First-principles data

When TiWC (space group P3m1) is calculated with r2SCAN, the unit cell volume is 37.60 Å³ and the number of atoms in the cell is 3.